DFT results

According to r2SCAN+rVV10, CdGeS₄Sr in #40 has a NN Ge–S separation of 2.19 Å, a NN Cd–S separation of 2.46 Å and a NN Sr–S separation of 3.02 Å.
At the r2SCAN level, La2Mo2C3 in C2/m shows a La-site Vzz of -17.2 ×10²¹ V/m², a La quadrupolar asymmetry parameter ηQ of 0.68, a modulus of the lanthanum nuclear quadrupole coupling e²Qq/h of 85.8 MHz, a La NQR frequency ν_NQR (highest line) of 17.5 MHz, a Mo-site Vzz of -19.2 ×10²¹ V/m² and a Mo quadrupolar asymmetry parameter ηQ of 0.34.
At the r2SCAN level, As₂CaNi₅ in #71 shows an elastic constant C44 of 35.0 GPa, an elastic constant C55 of 76.6 GPa and an elastic constant C66 of 55.2 GPa.
According to PBEsol, Ba3CdN2O in P4/mmm (on the lattice of Ba3CoN2O) has a lowest ω_opt(Γ) (< 0 if imaginary) of 48.92 cm-1.